According to r2SCAN+rVV10, orthorhombic Ra2TmInSe5 (No. 36) (remark: 4f moments left out) has a magnetic moment per formula unit of 0.00 μB. According to r2SCAN+rVV10, orthorhombic KHSO4 (No. 19) has a magnetic moment per formula unit of 0.00 μB. According to DFT-r2SCAN, rhombohedral MgTiN2 (No. 166) has a magnetic moment per formula unit of 0.00 μB. According to DFT-r2SCAN, rhombohedral MnCo2Ga3Ge2 (No. 166) (remark: the magnetic order is undecided) has a magnetic moment per formula unit of 0.00 μB. At the DFT-PBE level, rock-salt EuO shows a magnetic moment per formula unit of 7.0 μB. According to DFT-r2SCAN, tetragonal BaLaCuO4 (No. 129) has a magnetic moment per formula unit of 0.00 μB. According to DFT-PBEsol, tetragonal Ti2CrIr2NiAl2 (No. 115) has a magnetic moment per formula unit of 1.02 μB. According to DFT-r2SCAN, LiAgZr2N2S2 (Pm) has a magnetic moment per formula unit of 0.00 μB. According to DFT-r2SCAN, Ga3AlO6 (P21/m) has a magnetic moment per formula unit of 0.00 μB. According to DFT-PBE, Y2Ta7Ru3B8 (Pmmm) has a magnetic moment per formula unit of 0.00 μB. According to DFT-r2SCAN, CaZr3C2N2 (R-3m) has a magnetic moment per formula unit of 0.00 μB. At the DFT-PBE level, tetragonal EuSe2 (No. 140) shows a magnetic moment per formula unit of 6.95 μB. At the r2SCAN+D3(BJ) level, monoclinic VW2S4 (No. 12) (remark: another spin order may be lower) shows a magnetic moment per formula unit of 2.90 μB. At the DFT-r2SCAN level, C11b HfPd2 shows a magnetic moment per formula unit of 0.00 μB. According to r2SCAN+rVV10, orthorhombic SrPtS (No. 62) has a magnetic moment per formula unit of 0.00 μB. According to r2SCAN+rVV10, Ca2FeCoB2 (P-4m2) has a magnetic moment per formula unit of 0.00 μB. According to DFT (LDA), cubic LaFeO3 (Pm-3m) (remark: another spin order may be lower) has a magnetic moment per formula unit of 2.95 μB. According to LDA (VWN), Ru2Co3 (C2/m) (remark: another spin order may be lower) has a magnetic moment per formula unit of 4.09 μB. At the r2SCAN+rVV10 level, BiMgScSe4 (P2/m) shows a magnetic moment per formula unit of 0.00 μB. According to r2SCAN+rVV10, monoclinic Ag2ZrSe3 (No. 12) has a magnetic moment per formula unit of 0.00 μB. At the DFT-PBE level, orthorhombic Ni5In2As (No. 55) shows a magnetic moment per formula unit of 0.00 μB. According to r2SCAN+rVV10, monoclinic Cs2NpPu2Se6 (No. 12) has a magnetic moment per formula unit of 13.00 μB. At the DFT-r2SCAN level, orthorhombic YPd2Si (No. 62) shows a magnetic moment per formula unit of 0.00 μB. At the DFT-r2SCAN level, rhombohedral MnCoSb (No. 166) shows a magnetic moment per formula unit of 0.00 μB. According to DFT-HSE06, tetragonal BaEu3Zn2 (No. 99) (remark: another spin order may be lower) has a magnetic moment per formula unit of 22.35 μB. At the DFT-r2SCAN level, Co3Cu2Al9 (P63/mmc) shows a magnetic moment per formula unit of 0.00 μB. According to DFT-HSE06, cubic FeMn (No. 221) (remark: other calculations of this phase find no net moment) has a magnetic moment per formula unit of 7.27 μB. According to DFT-r2SCAN, orthorhombic CaRhIn (No. 62) has a magnetic moment per formula unit of 0.00 μB. At the DFT-r2SCAN level, orthorhombic Zr2MnIrSi2 (No. 31) shows a magnetic moment per formula unit of 0.00 μB. At the DFT-r2SCAN level, orthorhombic YRuVO6 (No. 53) shows a magnetic moment per formula unit of 0.00 μB. According to rev-vdW-DF2, hexagonal MoReSe4 (No. 187) has a magnetic moment per formula unit of 0.33 μB. At the DFT-r2SCAN level, CsCr5Te4Se4 (C2/m) shows a magnetic moment per formula unit of 15.00 μB.